{"compound": "ordered Zr2Ga0.5Al0.5C", "space_group": "P-6m2", "method": "DFT-r2SCAN", "electric field gradient (EFG) Vzz at gallium nuclei [×10²¹ V/m²]": -17.5, "Ga quadrupolar asymmetry parameter ηQ": 0.00, "absolute value of eQV_zz/h at the gallium nucleus [MHz]": 72.5, "highest Ga NQR frequency [MHz]": 36.2, "electric field gradient (EFG) Vzz at aluminum nuclei [×10²¹ V/m²]": -5.37, "Al quadrupolar asymmetry parameter ηQ": 0.00}
{"compound": "ordered Mg0.25Zn0.75Se", "space_group": "P-43m", "method": "DFT-r2SCAN", "elastic modulus c11 [GPa]": 81.6, "elastic modulus c12 [GPa]": 50.0, "elastic modulus c44 [GPa]": 35.4}
{"compound": "CsIn2PuCl6", "space_group": "C2", "method": "r2SCAN+U", "magnetic moment at the Pu site [μ_B]": 4.71}
{"compound": "SrCd5Se6", "space_group": "C2/m", "method": "PET-OMat-S (machine-learned potential)", "Hill-averaged shear modulus GH [GPa]": 24.60, "E_Hill [GPa]": 62.41, "VRH Poisson's ratio": 0.269, "longitudinal acoustic velocity (polycrystalline average) [km s⁻¹]": 3.542, "isotropic aggregate VS [km s⁻¹]": 1.992, "ΘD (elastic) [K]": 225.4}
{"compound": "Ca4RuN4", "space_group": "P-1", "method": "DFT-r2SCAN", "E_above_hull [meV/atom]": 95, "cohesive energy of the solid [eV/atom]": 4.53, "ρ [g/cm³]": 3.86}
{"compound": "Sr2FeRhO6", "space_group": "R-3", "method": "r2SCAN+U", "bare conduction-electron plasma energy Ep [eV]": 2.26, "energy of the lowest plasmon mode [eV]": 0.85, "width of the transparent window on the high-energy side of the plasmon [eV]": 0.13, "fraction of incident sunlight absorbed by an opaque specimen [%]": 74, "daylight transmittance of a 10 nm film [%]": 69, "bandwidth of hyperbolic dispersion [eV]": 0.00}
{"compound": "antimony sulfide", "space_group": "P21/c", "system": "absolute temperature 300 K", "method": "r2SCAN+rVV10", "phonon frequency below which 50% of the heat is carried [cm-1]": 36, "phonon frequency below which 90% of the heat is carried [cm-1]": 94}
{"compound": "U2N3I3", "space_group": "Pm", "method": "DFT-HSE06", "magnetic moment [μB per atom]": 0.0}
{"compound": "Hf2N2Se", "space_group": "P63/mmc", "system": "N vacancy", "method": "r2SCAN with HSE06 band edges", "remark": "further charges may be stable", "zero-phonon transition energy for electron capture by the q = +2 defect [eV]": 1.07, "relaxation energy E_rel (electron capture, initial charge +2) [eV]": 0.39, "average phonon energy ⟨ħω⟩ for electron trapping at a defect of charge +2 [meV]": 37, "S (Huang–Rhys, lower bound) for e⁻ capture at q = +2": 10.6, "classical energy barrier to non-radiative electron capture by the defect in charge state +2 [eV]": 0.30, "peak emission energy Eem for electron capture at charge +2 (if radiative) [eV]": 0.68}
{"compound": "Sc3NbN4", "space_group": "Cmmm", "method": "DFT-r2SCAN", "Drude plasma energy ħΩ_p [eV]": 5.20, "Fermi-surface rms average of vF [×10⁵ m/s]": 6.95, "ρλ [×10⁻¹⁶ Ω m²]": 13.2, "plasma frequency along the direction where it is lowest [eV]": 4.68, "max. plasma freq. [eV]": 5.50, "ρ × λ (best axis) [×10⁻¹⁶ Ω m²]": 12.0}
{"compound": "AlCrSbO6", "space_group": "P42nm", "method": "r2SCAN+U", "Néel point [K]": 17, "T_ord (mean field) [K]": 24, "Curie-Weiss temperature θCW [K]": 4.9, "spin-wave bandwidth [meV]": 8.8, "highest magnon speed [km s⁻¹]": 1.6}
{"compound": "CoVSe4", "space_group": "Cm", "method": "r2SCAN+rVV10", "elastic modulus c11 [GPa]": 45.0, "elastic modulus c12 [GPa]": 27.5, "elastic modulus c13 [GPa]": 32.5, "elastic modulus c22 [GPa]": 151, "elastic modulus c23 [GPa]": 35.4, "elastic modulus c33 [GPa]": 127}
{"compound": "C12H12Cu2O4S4", "space_group": "P21/c", "method": "r2SCAN+rVV10 shifted to the HSE06 gap", "n∞": 1.86, "high-frequency dielectric constant ε∞": 3.46, "optical constant n at 589 nm": 1.92, "birefringence in the long-wavelength limit": 0.123, "Δn at 589 nm": 0.152, "Abbe number Vd": 18}
{"compound": "Ti4GaSn", "space_group": "P-6m2", "method": "DFT-r2SCAN", "calculated band gap [eV]": 0.0}
{"compound": "AgMg2PuO6", "space_group": "R3", "method": "DFT-r2SCAN", "me* (DOS) [m₀]": 4.1, "300 K effective density of conduction-band states NC [per cm³]": 2e+20, "energy offset of the next same-spin conduction band [eV]": 0.15, "mh* [m₀]": 8.7, "valence-band density-of-states effective mass [m₀]": 16, "effective density of states in the valence band at 300 K [per cm³]": 1.6e+21}
{"compound": "RbTlPSe4", "space_group": "P21/m", "method": "r2SCAN+rVV10", "electric field gradient (EFG) Vzz at phosphorus nuclei [×10²¹ V/m²]": 1.70, "P quadrupolar asymmetry parameter ηQ": 0.80}